{"compound": "Ti2SeS", "space_group": "#187", "method": "PET-MAD-S 1.6 (machine-learned potential)", "unit cell volume [Å³]": 64.00, "number of formula units Z": 1}
{"compound": "K2Mn3O7", "space_group": "#2", "method": "r2SCAN+U", "unit cell volume [Å³]": 312.5, "number of formula units Z": 2, "volume per atom [Å³]": 13.02}
{"compound": "RuLiGa2", "space_group": "Fm-3m", "method": "MS2", "unit cell volume (Z = 4) [Å³]": 215.3}
{"compound": "Ni3FeO4", "space_group": "#139", "method": "r2SCAN+rVV10", "unit cell volume [Å³]": 148.6, "number of formula units Z": 2, "volume per atom [Å³]": 9.290}
{"compound": "Cd3BeO4", "space_group": "#218", "method": "r²SCAN", "unit cell volume [Å³]": 195.8, "number of formula units Z": 2, "volume per atom [Å³]": 12.24}
{"compound": "Cd3SeTe2", "space_group": "#164", "method": "PBEsol", "unit cell volume (Z = 1) [Å³]": 152.9}
{"compound": "Mn5C2", "space_group": "#15", "method": "r²SCAN", "unit cell volume [Å³]": 289.5, "number of atoms in the cell": 28}
{"compound": "CdZnSe2", "space_group": "I-42d", "method": "r²SCAN", "unit cell volume [Å³]": 409.3, "number of formula units Z": 4}
{"compound": "ScGaN2", "space_group": "P4mm", "method": "PET-OMat-S (machine-learned potential)", "unit cell volume (12 atoms) [Å³]": 129.4}
{"compound": "SrCdH4F8", "space_group": "#22", "method": "HSE06", "unit cell volume (Z = 4) [Å³]": 647.3}
{"compound": "BaSr2Sc2O6", "space_group": "I4/mmm", "method": "r2SCAN+D3(BJ)-ATM", "unit cell volume (22 atoms) [Å³]": 344.3}
{"compound": "CrSiP2N6", "space_group": "#15", "method": "r²SCAN", "unit cell volume [Å³]": 356.8, "number of formula units Z": 4}
{"compound": "AgCuIn2Te4", "space_group": "I-42m", "method": "r²SCAN", "unit cell volume (Z = 2) [Å³]": 513.7, "volume per atom [Å³]": 32.11}
{"compound": "Hf2GaSi", "space_group": "P21/m", "method": "r²SCAN", "unit cell volume (Z = 2) [Å³]": 141.4}
{"compound": "CoCuCrS4", "space_group": "#16", "method": "BEEF-vdW", "unit cell volume [Å³]": 155.1, "number of formula units Z": 1}
{"compound": "ZrV2N", "space_group": "#65", "method": "PET-OMAD-S (machine-learned potential)", "unit cell volume (8 atoms) [Å³]": 104.2, "volume per atom [Å³]": 13.02}
{"compound": "Hf2OsZn", "space_group": "#225", "method": "r²SCAN", "unit cell volume (Z = 4) [Å³]": 280.2}
{"compound": "NiCo2Si6", "space_group": "#164", "method": "SevenNet-l3i5 (machine-learned potential)", "unit cell volume (9 atoms) [Å³]": 116.3}
{"compound": "Na2PuBr2Cl4", "space_group": "#12", "method": "r2SCAN+U", "unit cell volume (18 atoms) [Å³]": 547.0, "volume per atom [Å³]": 30.39}
{"compound": "Sn4GeS5Se5", "space_group": "#156", "method": "PET-OMat-S+D3(BJ) (machine-learned potential)", "unit cell volume (15 atoms) [Å³]": 352.2, "volume per atom [Å³]": 23.48}
{"compound": "Ti11Mo5N15", "space_group": "P4mm", "method": "r²SCAN", "unit cell volume [Å³]": 304.7, "number of atoms in the cell": 31, "volume per atom [Å³]": 9.830}
{"compound": "La4RuZn2", "space_group": "#12", "method": "r2SCAN+rVV10", "unit cell volume [Å³]": 355.8, "number of atoms in the cell": 14, "volume per atom [Å³]": 25.42}
{"compound": "magnesium cyanamide (MgCN2)", "space_group": "#166", "method": "HSE06", "unit cell volume (hexagonal axes, 12 atoms) [Å³]": 130.9, "volume per atom [Å³]": 10.91}
{"compound": "NH4VCl3", "space_group": "P-43m", "method": "r2SCAN+rVV10", "unit cell volume (9 atoms) [Å³]": 120.3, "volume per atom [Å³]": 13.37}
{"compound": "ω-titanium", "method": "SCAN", "unit cell volume (3 atoms) [Å³]": 50.90}
{"compound": "AlGe2HTe", "space_group": "P3m1", "method": "r2SCAN+rVV10", "unit cell volume [Å³]": 117.8, "number of formula units Z": 1, "volume per atom [Å³]": 23.56}
{"compound": "LaPt2Zn", "space_group": "R-3m", "method": "r²SCAN", "unit cell volume (hexagonal axes) [Å³]": 248.2, "number of atoms in the cell": 12}
{"compound": "LiCrS2", "space_group": "C2/m", "method": "PET-OMat-S (machine-learned potential)", "unit cell volume [Å³]": 126.8, "number of formula units Z": 2}
{"compound": "Ge2SiN4", "space_group": "#160", "method": "PBEsol", "unit cell volume (hexagonal axes, Z = 6) [Å³]": 394.5, "volume per atom [Å³]": 9.393}
{"compound": "Sc3RhCo2Ge3", "space_group": "#38", "method": "PBEsol", "unit cell volume (Z = 2) [Å³]": 272.9}
{"compound": "Co2NiZnN", "space_group": "#123", "method": "r2SCAN+rVV10", "unit cell volume [Å³]": 51.56, "number of formula units Z": 1}
{"compound": "SnSc2Se2Te2", "space_group": "#44", "method": "r²SCAN", "unit cell volume (14 atoms) [Å³]": 397.2}